DFT results

hexagonal BaMg3In2 (No. 194)
functional: r2SCAN
resistivity times mean free path along worst axis: 19.8 ×10⁻¹⁶ Ω m²

GeVO4 (I-4)
functional: r2SCAN+U
highest phonon frequency: 954 cm-1
highest longitudinal phonon frequency at gamma: 941 cm-1
mean phonon frequency: 408 cm-1
Debye temperature of the mean phonon frequency: 782 K
widest phonon gap: 170 cm-1
zero point energy: 75.8 meV/atom

pentatungsten trisilicide (101)/disilicon dinitride oxide (110)
functional: r2SCAN+rVV10
shortest distance across: 1.99 Å
interface dipole: -0.70 eV

orthorhombic nickel germanide (No. 62)
functional: r2SCAN
states at the Fermi level per eV per atom of its element (Ni 3d): 0.31
states at the Fermi level per eV per atom of its element (Ge 4s): 0.055
states at the Fermi level per eV per atom of its element (Ge 4p): 0.19

monoclinic Rb3Ac2BiS6 (No. 12), N_S, site 8j at 0.23 0.34 0.71, in the growth that favours it most
functional: r2SCAN+rVV10 with HSE06 band edges
formation energy with Fermi level in mid gap: 2.89 eV

YbRu2 (P63/mmc)
functional: r2SCAN
remark: One compound that might be among its lowest competing phases, Yb7Ru3 (structure by analogy, space group Pnma, with 40 atoms in its primitive cell), went uncalculated, so the energy above the hull may be too low
energy above hull: 0.0 meV/atom

m-hafnium oxide, Y_Hf–Cu_i complex
functional: PBE0
transition level above valence band (+2/+1): 1.23 eV
transition level above valence band (+1/0): 3.06 eV
transition level above valence band (0/-2): 5.42 eV

CaLa2Pt2 (P4/mbm)
functional: r2SCAN
permittivity at 633 nm (ε1): -5.3
permittivity at 633 nm (ε2): 11

Cs2NaTbBr6 (Fm-3m)
functional: r2SCAN+rVV10 shifted to the HSE06 gap
onset of direct absorption at 10 per μm: 5.82 eV
direct absorption at 589 nm: 0.00 per μm
efficiency of an ideal solar cell 0.5 μm thick by direct absorption: 0.0 %

monoclinic MnGa4O8 (No. 12)
functional: r2SCAN+U
mean field temperature: 94 K
Curie Weiss temperature: 94 K
magnon bandwidth: 32 meV
spin wave stiffness: 12 meV Å²

orthorhombic AlPSe4 (No. 23), at 300 K
functional: r2SCAN+rVV10
frequency below which heat is carried (50%): 64 cm-1
frequency below which heat is carried (90%): 180 cm-1

Ca2Pd5P2 (P4/mmm)
functional: r2SCAN
permittivity at 633 nm (ε1): -6.7
permittivity at 633 nm (ε2): 23

tetragonal Mn3Rh4Ge (No. 139)
functional: r2SCAN
mean Bader charge (Mn): 0.84 e
mean Bader charge (Rh): -0.72 e
mean Bader charge (Ge): 0.35 e

Bi3O2(PO4)2 (P-1)
functional: r2SCAN
electron density of states mass: 6.4 m_e
effective density of conduction states at 300 K: 4.1e+20 per cm³
distance to the next conduction band of its spin: 0.01 eV
hole mass: 13 m_e
hole density of states mass: 12 m_e
effective density of valence states at 300 K: 1.1e+21 per cm³

V2MoSi (P42/mmc)
functional: PBEsol
lowest optical phonon at the zone centre (negative if imaginary): 192.3 cm⁻¹
resistivity from phonons at 300 K (in the basal plane): 66.44 μΩ cm
resistivity from phonons at 300 K (along c): 61.93 μΩ cm
electron-phonon coupling constant λ: 0.414
electrons' mean free path at 300 K: 4.020 nm

arsenic telluride (001)/tetragonal germanium dioxide (100)
functional: r2SCAN+rVV10
work of separation: 0.23 J/m²
shortest distance across: 2.96 Å
interface dipole: -0.70 eV

Li2Ga (Cmcm)
functional: HSE06
lowest optical phonon at the zone centre (negative if imaginary): 79.17 cm⁻¹

orthorhombic YAu7Al5 (No. 44)
functional: r2SCAN
bulk modulus: 111 GPa

ThCoAsN (P4/nmm)
functional: r2SCAN
energy of formation: -1.23 eV/atom

monoclinic CaNi(SO4)2 (No. 12)
functional: r2SCAN+U shifted to the HSE06 gap
refractive index at 589 nm (at 4° from a): 1.65
refractive index at 589 nm (along b): 1.66
refractive index at 589 nm (nearly perpendicular to the ab plane): 1.68

LuAl2 (P6/mmm)
functional: r2SCAN
energy of formation: -0.51 eV/atom

tetragonal Ca2Au3ZnGa4 (No. 115)
functional: r2SCAN
field gradient Vzz (Ca): 1.32 ×10²¹ V/m²
field gradient's asymmetry (Ca): 0.04
quadrupole coupling size (Ca): 1.30 MHz
highest NQR line (Ca): 0.278 MHz
field gradient Vzz (Zn): -1.41 ×10²¹ V/m²
field gradient's asymmetry (Zn): 0.00

rhombohedral Mg4RhPd2Ag (No. 166)
functional: r2SCAN
remark: elastically unstable
density: 6.79 g/cm³

YCu8In3 (R3m)
functional: r2SCAN
phonon energy below which half of the resistivity at 77 K lies: 11 meV

hexagonal Na2OsO4(10-10) (No. 189), terminated by O over O and NaOs, from the bulk band edges
functional: r2SCAN
surface ionization energy: 5.46 eV

monoclinic LaMo5O8 (No. 14)
functional: PBEsol
remark: the magnetic order is undecided
net moment: 0.00 μB/atom

BaLa2Ta2N6 (I4/mmm), at 300 K
functional: r2SCAN
median free path (heat carriers): 14 nm
median speed (heat carriers): 2.8 km/s
median lifetime (heat carriers): 6.9 ps

HgSeTe (Te fraction 0.619) (No. 154), statistically disordered mixed crystal
functional: HSE06
gaps to the conduction edge at other points (M): 1.30 eV

monoclinic Au2CO3 (No. 11)
functional: rev-vdW-DF2
volume: 13.5 Å³/atom

orthorhombic BaCaZnAs2 (No. 36)
functional: r2SCAN+rVV10 and r2SCAN
elastic constant (C11): 110 GPa
elastic constant (C12): 39.8 GPa
elastic constant (C13): 25.5 GPa
elastic constant (C22): 93.4 GPa
elastic constant (C23): 30.4 GPa
elastic constant (C33): 66.5 GPa

tetragonal Sr2Ga7Sn (No. 115)
functional: r2SCAN
wavelength (dip in reflectance): 540 nm
reflectance (dip in reflectance): 58 %

hexagonal Zr5PdSb3(11-20) (No. 193)
functional: r2SCAN
work function: 3.72 eV